First-principles data

Formula, Space group, Case, Method, Result
ordered Cs0.4Na0.6H, "C2/m, #12", -, DFT-r2SCAN, energy above the hull (EAH) 32 meV per atom; cohesive energy per atom 1.87 eV per atom; crystal density 2.62 g/cc
KScO2, R-3m, "(10-11) surface, ending in half a plane of K over O, from the bulk band edges", DFT-HSE06, surface electron affinity (EA) -1.54 eV
C10H8BrN3O2, "P-1, #2", -, r2SCAN+rVV10, elastic stiffness C24 -0.7 GPa; elastic stiffness C25 -0.4 GPa; elastic stiffness C26 -1.3 GPa; elastic stiffness C34 0.1 GPa; elastic stiffness C35 -2.0 GPa; elastic stiffness C36 -1.3 GPa
Cu2MoO5, C2/m, -, DFT-HSE06, largest atomic magnetic moment 0.74 Bohr magnetons; magnetic polarization J 0.00 T; energy gain of the FM state over the most stable alternative spin configuration -5 meV per magnetic atom